With r2SCAN+U, we obtain for CoRuF6 in P1 an elastic stiffness constant C44 of 21.3 GPa, an elastic stiffness constant C55 of 41.2 GPa, an elastic stiffness constant C66 of 49.3 GPa, an elastic stiffness constant C14 of -2.6 GPa, an elastic stiffness constant C15 of 1.6 GPa and an elastic stiffness constant C16 of -4.7 GPa.
Calculations on Cu2NiIn in C2/m (nonmagnetic calculation) with DFT-r2SCAN yield a formation energy from the elements of -0.1 eV per atom.